Computed values

## Ba2IrCuN (P4/mmm)
r²SCAN+rVV10 results
plasma frequency: 4.32 eV
square root of the mean-square Fermi velocity: 6.83 ×10⁵ m/s
resistivity–mean free path product (ρλ): 18.7 ×10⁻¹⁶ Ω m²
minimum plasma energy ħω_p: 3.36 eV
ħω_p (max): 5.78 eV
resistivity–mean free path product along the best axis: 11.9 ×10⁻¹⁶ Ω m²

## gadolinium scandate (R-3c)
r2SCAN meta-GGA results
maximum sphere-projected spin moment: 6.84 μB

## BaCrS2 (P4/nmm)
r2SCAN meta-GGA results
enthalpy of formation: -1.7 eV per atom

## AgSbTe (C2/m)
the bands' velocities (r²SCAN, with PBEsol's spin-orbit correction) results
intraband plasma energy at the r2SCAN level: 1.81 eV

## YFePd6 (P4/mmm)
r²SCAN + SOC results
magnetocrystalline anisotropy coefficient: -0.37 MJ/m³
magnetic anisotropy ΔE: -0.29 meV per magnetic atom
spin magnetisation: 0.40 T

## TiW6Ga (Amm2)
DFT (PBEsol) results
remark: without LO-TO splitting
top zone-centre optical mode: 280 cm⁻¹

## SrCu2O3 (Cmmm), 600 K
r2SCAN meta-GGA results
grain-interior phonon thermal conductivity parallel to a at 100 nm grain size: 4.8 W m-1 K-1
grain-interior phonon thermal conductivity parallel to b at 100 nm grain size: 3.1 W m-1 K-1
intragranular κ_lat along the c axis (grain size 100 nm): 1.7 W m-1 K-1

## Ga2AlP2N (Imm2)
r2SCAN meta-GGA results
hole effective mass mh* harmonically averaged over directions: 0.442 mₑ

## monolayer HfS2 on NbC(100)
r²SCAN+rVV10 results
unrelaxed work of adhesion: 0.935 J m⁻²
interlayer distance: 2.766 Å
work function Φ of the contact: 3.711 eV
sheet-induced vacuum level shift: 1.321 eV

## FeCoB (Fmmm)
G0W0 from PBEsol results
electron lifetime at 2 eV (G0W0 on PBEsol): 2.6 fs
electron IMFP at 2 eV from PBEsol-based G0W0: 0.9 nm
electron IMFP at 5 eV from PBEsol-based G0W0: 0.8 nm
inelastic lifetime τ of 2 eV holes from PBEsol-based G0W0: 2.5 fs
hole IMFP at 2 eV from PBEsol-based G0W0: 0.5 nm
λ_maj/λ_min for 2 eV electrons (G0W0/PBEsol): 5.1

## CoPt2 (I4_1/amd), (110) surface, 4.0 Å thick layer
DFT (PBEsol) results
density of states within about 0.2 eV of the Fermi energy: 1.300 states/eV per atom
degree of spin polarisation around EF: -51.57 %
maximum local spin moment: 2.126 μB

## BaInAlTe4 (P4/nbm)
DD-r²SCANH with spin-orbit coupling results
smallest vertical gap relative to the band gap Eg, both from DD-r2SCANH: 0.15 eV

## niobium metal (Im-3m)
PET-OMAD-S (machine-learned potential) results
bulk modulus: 147 GPa
expt.: bulk modulus 170.2 GPa (bcc)

## Pd8Bi4Se (Pmm2)
r2SCAN meta-GGA results
plasma frequency: 3.15 eV
square root of the mean-square Fermi velocity: 3.33 ×10⁵ m/s
resistivity–mean free path product (ρλ): 18.6 ×10⁻¹⁶ Ω m²
minimum plasma energy ħω_p: 1.78 eV
ħω_p (max): 3.66 eV
resistivity–mean free path product along the best axis: 13.3 ×10⁻¹⁶ Ω m²

## MgHfIr2 (Fm-3m)
r2SCAN meta-GGA results
DOS at the Fermi level (SOC included): 0.05 per eV per atom
SOC-corrected cohesive energy: 6.03 eV per atom

## LiAl2NbN4 (Pmn2_1), (230) surface
r2SCAN meta-GGA results
surface energy γ: 1.8 J m⁻²